DFT results

At the r²SCAN+rVV10 with HSE06 band edges level, Pnnm FeAs2(101) on Fm-3m NiO(100) shows a valence band discontinuity ΔEv (positive if higher in FeAs₂) of 1.68 eV and a conduction band discontinuity ΔEc (positive if higher in FeAs₂) of -1.63 eV. According to r²SCAN+rVV10 with HSE06 band edges, a film of rhombohedral B(011̄2) on HfO₂(001) (Pbca) has a valence band discontinuity ΔEv (positive if higher in B) of 3.69 eV and a conduction band discontinuity ΔEc (positive if higher in B) of -0.27 eV.